[r²SCAN+DMFT at 600 K with a fixed double counting] intermetallic Mn8Co (I4/mmm, tetragonal): smaller of the magnetic-ion shares of the valence and conduction band edge states in DMFT, taken as 0 when no gap exists or a wide band sets it = 0.00 %, site-averaged persistent magnetic moment μ_Mn in DMFT = 3.04 Bohr magnetons
[r2SCAN] intermetallic TiRh3(110) surface (Pm-3m, cubic), terminated by a half-occupied layer of Rh over TiRh: E_vac − EF = 4.30 eV
[r²SCAN+U] BiFeSbO6 (P-3, trigonal), at 300 K: 3rd-order/2nd-order force ratio in percent for thermal displacements with classical statistics = 15, percent of heat-carrying phonon scattering due to four-phonon processes = 5, percentage of κ_lat carried by phonon coherences = 5
[r²SCAN+rVV10] copper molybdenum selenide Cu2MoSe4 (I-42m, tetragonal): Cu RMS displacement per axis at 298 K = 0.123 Å, Mo RMS displacement per axis at 298 K = 0.092 Å, Se RMS displacement per axis at 298 K = 0.117 Å
[r2SCAN] intermetallic VPd12Ga3 (P4/mmm, tetragonal): nearest-neighbour bond length d(Pd–Ga) = 2.69 Å, dNN(Pd–Pd) = 2.71 Å, nearest-neighbour bond length d(V–Pd) = 2.71 Å
[r²SCAN+rVV10] palladium gallium telluride Pd2GaTe (Pmmn, orthorhombic): calculated bandgap = 0.00 eV
[r²SCAN+U] AgMnO2 (Cmcm): Vzz at the Ag nucleus = -18.1 ×10²¹ V/m², electric field gradient asymmetry η at the silver nucleus = 0.01, Vzz at the Mn nucleus = 2.67 ×10²¹ V/m², electric field gradient asymmetry η at the manganese nucleus = 0.25, magnitude of CQ(Mn) = 21.3 MHz, highest pure quadrupole resonance frequency of manganese = 6.31 MHz
[r2SCAN] titanium platinum aluminum antimonide Ti2Pt2AlSb (I-42d, tetragonal), at 600 K: upper cut-off frequency enclosing 50% of the integrated spectral thermal conductivity κ(ω) for 100 nm grains = 65 cm⁻¹, upper cut-off frequency enclosing 90% of the integrated spectral thermal conductivity κ(ω) for 100 nm grains = 122 cm⁻¹